Computed values

| crystal | space group | system | method | remark | result |
|---|---|---|---|---|---|
| tetragonal LaOCl | - | - | DFT-r2SCAN | - | C11 141 GPa; C12 52.1 GPa; C13 55.2 GPa; C33 93.2 GPa; C44 32.9 GPa; C66 58.1 GPa |
| SrCe2Se2F4 | I4/mmm, no. 139 | - | DFT-r2SCAN | - | cell volume per atom 19 Å^3/atom |
| BaCuInSi2 | I-4m2, no. 119 | - | DFT-r2SCAN | without LO-TO splitting | highest optical phonon frequency at Γ 375 cm-1 |
| anti-K2NiF4-type Ca4P2O | - | valence-band holes | r2SCAN + spin-orbit coupling | - | Seebeck coefficient at 600 K and a carrier concentration of 1e+18 cm⁻³ 645 uV/K; Seebeck coefficient at 600 K and a carrier concentration of 1e+19 cm⁻³ 448 uV/K; Seebeck coefficient at 600 K and a carrier concentration of 1e+20 cm⁻³ 261 uV/K; Seebeck coefficient at 600 K and a carrier concentration of 1e+21 cm⁻³ 109 uV/K |
| HoIrGe2 | Immm, no. 71 | - | DFT-r2SCAN | - | reflectivity (450 nm) 44 %; reflectivity (550 nm) 43 %; reflectivity (633 nm) 41 %; reflectivity (650 nm) 41 % |
| La2MgAu4Sn | P-3m1 | - | DFT-r2SCAN | - | resistivity–mean free path product along the worst axis 19.3 ×10⁻¹⁶ Ω m² |
| C2H4N4O3S | P21/c, no. 14 | - | r2SCAN + spin-orbit coupling | - | hole-band spin splitting 0.00 meV; valence-band spin-splitting coefficient α 0.00 eV Å; conduction-band spin splitting 0.00 meV; CB spin-splitting coefficient α 0.00 eV Å |
| Zn5Se4S | R3m | - | DFT-HSE06 | - | net magnetic moment μ 0.0 μ_B/atom |
| β-AlF3 | - | Ge at the Al position, site 8d at 0.25 0.25 0 | DFT-HSE06 | further charges may be stable | E(+/-) - E_VBM 6.41 eV; E_CBM - E(+/-) 3.84 eV |
| MgRuIr6 | P4/mmm, no. 123 | - | DFT-r2SCAN | - | mean imaginary dielectric constant ε₂ due to interband transitions at wavelengths of 800 to 2500 nm 81 |
| Ba2Al | I4/mmm, no. 139 | - | r2SCAN+rVV10 | - | bulk interlayer spacing 7.56 Å; closest interlayer contact distance 4.80 Å |
| rhombohedral LaCuO3 | - | neutral Cu vacancy, Cu-rich | DFT-r2SCAN | - | formation energy of the unrelaxed defect 5.23 eV |
| double perovskite Cs2KScCl6 | - | - | DFT-HSE06 | - | ion-clamped dielectric constant 2.62; refractive index 1.62; Δn 0.000; reflectivity below the band gap 0.056; electronic polarizability volume 26.4 Å³ per formula unit |
| EuNiB3O7 | Cmme, no. 67 | - | r2SCAN+U | - | B 2p PDOS per atom integrated over occupied states 1.0; occupied B 2p band center relative to the Fermi level -6.54 eV; O 2p PDOS per atom integrated over occupied states 4.9; occupied O 2p band center relative to the Fermi level -4.24 eV |
| Y2RhAgGa4 | Amm2 | - | DFT-r2SCAN | - | Ga 4s PDOS per atom integrated over occupied states 1.1; occupied Ga 4s band center relative to the Fermi level -6.70 eV; Ga 4p PDOS per atom integrated over occupied states 2.3; occupied Ga 4p band center relative to the Fermi level -2.88 eV |
| Ba2ScRuO6 | Fm-3m | - | DFT-r2SCAN | - | distance between the nearest ruthenium and oxygen atoms 1.96 Å; distance between the nearest scandium and oxygen atoms 2.11 Å; distance between the nearest barium and oxygen atoms 2.88 Å |
| Cs2Sn(NH2)6 | P-3 | - | r2SCAN+rVV10 shifted to the HSE06 gap | - | n⊥c (λ = 589 nm) 1.79; refractive index nc at 589 nm 1.74 |
| Si2(CN2)N2 | Aea2, no. 41 | Al at the Si position | r2SCAN with HSE06 band edges | further charges may be stable | unpaired-spin count for q = 0 1; unpaired-spin count for q = -1 0.00 |
| HfS2 | R-3m, no. 166 | at 300 K | r2SCAN+rVV10 | - | phonon frequency below which 50% of the heat is carried 44 cm-1; phonon frequency below which 90% of the heat is carried 119 cm-1 |
| Lu2Mo4O15 | P21/c, no. 14 | - | DFT-r2SCAN | - | formation energy per atom -2.6 eV per atom |
| TiTaC2 | I41/amd, no. 141 | - | r2SCAN+rVV10 | - | adhesion energy per unit area on Ni(111) calculated with r2SCAN+rVV10 3.34 J/m2 |
| Mg3La contact to AlN (000-1) | - | - | r2SCAN with HSE06 band edges | this method failed its lab check | electron injection barrier 1.24 eV; hole injection barrier 4.37 eV |
| RbGeTe2 | I4/mcm, no. 140 | on the lattice of RbSnTe2 | MS1 | - | DOS within ~0.2 eV of EF 0.436 states/eV per atom |
| Y4AuSe2S | P2/m, no. 10 | - | DFT-r2SCAN | - | reflectivity (450 nm) 31 %; reflectivity (550 nm) 36 %; reflectivity (633 nm) 38 %; reflectivity (650 nm) 39 % |